Simulation summary

formula  symmetry  method  computed absorption onset energy minus bandgap [eV]  direct absorption onset at α = 10 μm⁻¹ [eV]  direct contribution to the absorption coefficient at 589 nm [per μm]  limiting efficiency of a 0.5-micrometre-thick solar cell based on the direct absorption spectrum [%]
lead americium fluoride PbAmF7  P2_1  r2SCAN shifted to the HSE06 gap  0.03  2.18  3.2  22.2
Sr6Bi2PN  P2_1/c  r2SCAN shifted to the HSE06 gap + spin-orbit coupling  0.00  1.89  17  25.2
Ba-Bi compound Ba3Bi4  Fdd2  r2SCAN+rVV10 shifted to the HSE06 gap  0.20  1.05  27  12.1
NaPuBr6  R-3  r2SCAN+rVV10 shifted to the HSE06 gap  0.17  1.76  16  27.3
Cs2NaTlSb2  Ibam  r2SCAN+rVV10 shifted to the HSE06 gap  0.46  1.61  35  15.6
manganese aluminum telluride MnAl2Te4  P-42m  r2SCAN+rVV10 shifted to the HSE06 gap  0.37  3.29  0.13  13.9
copper platinum bromide Cu2PtBr6  R-3  r2SCAN+rVV10 shifted to the HSE06 gap  0.26  1.93  36  21.2
cesium scandium uranium selenide CsScUSe5  Cmcm  r2SCAN+rVV10 shifted to the HSE06 gap  0.15  3.01  0.044  14.3